monolayer ZrNCl on a RuO2(110) electrode
functional: r2SCAN+rVV10
energy per unit area to separate the interface into unrelaxed slabs: 0.310 J m-2
monolayer–substrate separation: 2.41 Å
contact work function: 5.49 eV
vacuum level change (sheet-covered minus bare surface): -0.0982 eV

monolayer MoSSe (Se side down) on a PdBi2 electrode
functional: r2SCAN+rVV10
energy per unit area to separate the interface into unrelaxed slabs: 0.346 J m-2
monolayer–substrate separation: 3.55 Å
contact work function: 3.813 eV
vacuum level change (sheet-covered minus bare surface): 1.068 eV

monolayer MoSi2N4 on a Tl(0001) electrode
functional: r2SCAN+rVV10
energy per unit area to separate the interface into unrelaxed slabs: 0.329 J m-2
monolayer–substrate separation: 3.412 Å
contact work function: 3.593 eV
vacuum level change (sheet-covered minus bare surface): -0.050 eV

monolayer PtS2 on a Cu3Au(111) electrode
functional: r2SCAN+rVV10
energy per unit area to separate the interface into unrelaxed slabs: 1.129 J m-2
monolayer–substrate separation: 2.237 Å
contact work function: 4.971 eV
vacuum level change (sheet-covered minus bare surface): 0.152 eV

monolayer GeS on a Nb(110) electrode
functional: r2SCAN+rVV10
remark: the sheet didn't stay whole
energy per unit area to separate the interface into unrelaxed slabs: 4.66 J m-2
contact work function: 4.72 eV
vacuum level change (sheet-covered minus bare surface): -0.249 eV

monolayer MoSi2N4 on a TaN(110) electrode
functional: r2SCAN+rVV10
energy per unit area to separate the interface into unrelaxed slabs: 1.083 J m-2
monolayer–substrate separation: 2.48 Å
contact work function: 4.217 eV
vacuum level change (sheet-covered minus bare surface): -0.766 eV

monolayer WSe2 on a Sb(01-12) electrode
functional: r2SCAN+rVV10
energy per unit area to separate the interface into unrelaxed slabs: 0.342 J m-2
monolayer–substrate separation: 3.479 Å
contact work function: 4.179 eV
vacuum level change (sheet-covered minus bare surface): 0.036 eV

monolayer WS2 on a RuO2(110) electrode
functional: r2SCAN+rVV10
energy per unit area to separate the interface into unrelaxed slabs: 0.429 J m-2
monolayer–substrate separation: 2.375 Å
contact work function: 5.510 eV
vacuum level change (sheet-covered minus bare surface): -0.186 eV

monolayer TiS3 on a Nb2CS2 electrode
functional: r2SCAN+rVV10
energy per unit area to separate the interface into unrelaxed slabs: 0.307 J m-2
monolayer–substrate separation: 3.409 Å
contact work function: 5.784 eV
vacuum level change (sheet-covered minus bare surface): -0.218 eV

monolayer SnS on ZrSiTe
functional: r2SCAN+rVV10
energy per unit area to separate the interface into unrelaxed slabs: 0.327 J m-2
monolayer–substrate separation: 3.341 Å
contact work function: 4.884 eV
vacuum level change (sheet-covered minus bare surface): -0.098 eV

monolayer MoSSe (Se side down) on a Co(0001) electrode
functional: r2SCAN+rVV10
energy per unit area to separate the interface into unrelaxed slabs: 1.11 J m-2
monolayer–substrate separation: 2.40 Å
contact work function: 5.13 eV
vacuum level change (sheet-covered minus bare surface): 0.0150 eV

monolayer Bi2Se3 on MoSi2(110)
functional: r2SCAN+rVV10
remark: the sheet didn't stay whole
energy per unit area to separate the interface into unrelaxed slabs: 0.978 J m-2
monolayer–substrate separation: 2.568 Å
contact work function: 4.200 eV
vacuum level change (sheet-covered minus bare surface): 0.502 eV